First-principles data

Calculations on Ba4InO12Pu3 (space group No. 229) with r²SCAN yield a calculated whole band gap of the insulating spin of 3.73 eV.
Calculations on LiNb8O14 (space group No. 55) with r²SCAN yield a calculated whole band gap of the insulating spin of 0.46 eV.